Simulation summary

Compound & Symmetry & Case & Method & Remark & Result \\
\hline
LiMgN & F-43m & Al on Mg's site & a hydrogen-like model (on r²SCAN's band mass) & - & donor level below the CBM (HSE06) 0.06 eV; depth of the deepest CTL from the closest band edge (HSE06 hybrid functional) 0.06 eV \\
beta-gallium oxide & C2/m & gallium-site carbon & a hydrogen-like model (on r²SCAN's band mass) & a hydrogen-like estimate & donor level below the CBM (HSE06) 0.03 eV; depth of the deepest CTL from the closest band edge (HSE06 hybrid functional) 0.03 eV \\
orthorhombic Ca$_{3}$AlP$_{3}$ & Pnma & phosphorus vacancy & a hydrogen-like model (on r²SCAN's band mass) & a hydrogen-like estimate & donor level below the CBM (HSE06) 0.02 eV \\